Calculated properties

Compound & Space group & Method & Bulk modulus [GPa] \\
\hline
Ca3PtSn3Ge2 & P-62m & r2SCAN & 62 \\